With HSE06 with spin–orbit coupling, we obtain for MgAl₂Si₂ (P3̄m1) a thermoelectric power of the undoped crystal parallel to the a axis at 300 K of -35 uV/K, a thermoelectric power of the undoped crystal parallel to the a axis at 600 K of -56 uV/K, a thermoelectric power of the undoped crystal parallel to the a axis at 900 K of -69 uV/K, an undoped c-axis Seebeck coefficient at 300 K of 4 uV/K, an undoped c-axis Seebeck coefficient at 600 K of 9 uV/K and an undoped c-axis Seebeck coefficient at 900 K of 8 uV/K.